DFT results

Q: What does GGA-PBE give for PtNiS$_2$ (space group P4$_2$/m, no. 84)?
A: The mean atomic volume is 16.1 Å³/atom.

Task: estimate the GGA-PBE result for U$_2$BC (space group Cmcm, no. 63).
Answer: mean atomic volume 14.4 Å³/atom